First-principles data

- tetragonal NbCu8 (I4/mmm): PET-OMat-S (machine-learned potential) (remark: without LO-TO splitting) highest zone-center phonon frequency 229 cm⁻¹
- tetragonal AgLiIn2Se4 (I-4), cell parameters taken from NaLiIn2Se4: DFT (PBEsol) (remark: without LO-TO splitting) highest zone-center phonon frequency 265 cm⁻¹